Computed values

Zn$_3$Cs$_2$Se$_4$ (Ibam); DFT-HSE06; computed band gap E$_g$: 3.2 eV
In2PAs (P-3m1), P-3m1 order with 25% unlike pairs; DFT-r2SCAN; computed band gap E$_g$: 0.0 eV
Ba2ZnO3 (Immm), -1% uniaxial strain along [100]; GW (G0W0@HSE06); computed band gap E$_g$: 2.4 eV
Zr$_{11}$Lu$_{12}$PO$_{41}$N (P1); DFT-HSE06; computed band gap E$_g$: 4.8 eV